1. tetragonal TiNbC2 (No. 141): r2SCAN meta-GGA unit cell volume 171.4 Å³, number of atoms in the cell 16
2. tetragonal cadmium telluromolybdate (CdMoTeO6) (No. 113): HSE06 hybrid DFT unit cell volume (Z = 2) 259.9 Å³, volume per atom 14.44 Å³
3. baddeleyite-type hafnium oxide: LAK unit cell volume (Z = 4) 141.2 Å³
4. orthorhombic Zr4AgAuN2 (No. 38): r2SCAN meta-GGA unit cell volume (Z = 2) 257.6 Å³